First-principles data

compound	space group	functional	unit cell volume [Å³]	number of atoms in the cell
RbAu3Se2	P-3m1	r2SCANh	179.0	6